Compound & Space group & Method & Remark & Result \\
\hline
MnSn2 & I4/mcm & DFT (LDA) & - & cell volume V 220.0 Å³; number of atoms in the cell 12 \\
NaMn4AsSe3 & P4mm & r²SCAN+rVV10 & - & unit cell volume (9 atoms) 235.5 Å³ \\
PbFCl-type BiOBr & - & DFT (PBE) & it relaxed far from the starting structure & unit cell volume 147.4 Å³; number of formula units Z 2 \\
Ba3GeO5 & P-43m & mBEEF & - & unit-cell volume 174.6 Å³; number of atoms in the cell 9; volume per atom 19.40 Å³ \\
Tl2TiF6 & P-3m1 & PET-MAD-S 1.6 (machine-learned potential) & - & cell volume 144.5 Å³; number of formula units Z 1 \\
Ta6V3O11 & P-3m1 & r²SCAN+U & - & cell volume 229.6 Å³; number of formula units Z 1 \\
TiNbSi4 & Amm2 & DFT (PBE) & - & volume of the unit cell (Z = 2) 177.1 Å³ \\
NbSi2 & Cmcm & CHGNet 0.3.0 (machine-learned potential) & - & conventional cell volume (12 atoms) 182.1 Å³ \\